orthorhombic FeRhNi4 (space group Amm2) by DFT-PBEsol -> total magnetic moment 6.21 μB per formula unit
FeAlF6 (space group R-3) by r²SCAN+U -> magnetic moment 0.00 μB/formula unit